crystal & space group & case & functional & result \\
\hline
chalcopyrite zinc germanium phosphide & No. 122 & P self-interstitial & r²SCAN with HSE06 band edges & zero phonon line (hole capture at charge -1) 1.00 eV; relaxation energy (hole capture at charge -1) 0.21 eV; mean phonon energy (hole capture at charge -1) 23 meV; lower bound on the Huang Rhys factor (hole capture at charge -1) 9.0; classical barrier to nonradiative capture (hole capture at charge -1) 0.76 eV; emission peak if radiative (hole capture at charge -1) 0.79 eV \\
AlCrRhO6 & P42nm & - & r²SCAN & rms displacement along one axis at 298 K (Al) 0.059 Å; rms displacement along one axis at 298 K (Cr) 0.059 Å; rms displacement along one axis at 298 K (Rh) 0.048 Å; rms displacement along one axis at 298 K (O) 0.065 Å \\
Sc$_{5}$Ge$_{2}$Se$_{2}$ & No. 64 & - & r²SCAN & shear modulus 47.1 GPa; Young's modulus 118 GPa; Poisson ratio 0.26; density 4.93 g/cm³; hydrostatic bulk modulus 80.9 GPa; universal anisotropy index 0.45 \\
RbTlO2 & R-3m & holes & HSE06 + SOC & Seebeck coefficient at 900 K (doping 1e+18 per cm³) 895 μV/K; Seebeck coefficient at 900 K (doping 1e+19 per cm³) 697 μV/K; Seebeck coefficient at 900 K (doping 1e+20 per cm³) 498 μV/K; Seebeck coefficient at 900 K (doping 1e+21 per cm³) 301 μV/K \\
Sc$_{3}$SeI$_{4}$Cl$_{3}$ & No. 156 & - & r²SCAN+rVV10 & nearest neighbours (Sc–Cl) 2.51 Å; nearest neighbours (Sc–Se) 2.61 Å; nearest neighbours (Sc–I) 2.88 Å \\
SrPdTeO$_{6}$ & No. 149 & holes & r²SCAN + SOC & highest power factor over relaxation time (300 K) 7.9 ×10¹⁰ W/(m K² s); highest power factor over relaxation time (600 K) 14 ×10¹⁰ W/(m K² s); highest power factor over relaxation time (900 K) 16 ×10¹⁰ W/(m K² s) \\
(NH$_{4}$)$_{2}$MoO$_{4}$ & No. 12 & - & r²SCAN+rVV10 shifted to the HSE06 gap & refractive index at long wavelengths 1.75; electronic permittivity 3.05; refractive index at 589 nm 1.78; birefringence at long wavelengths 0.020; birefringence at 589 nm 0.020; Abbe number 36 \\
La$_{2}$PtO$_{4}$ & No. 64 & - & r²SCAN & mean Bader charge (La) 2.11 e; mean Bader charge (Pt) 0.73 e; mean Bader charge (O) -1.24 e \\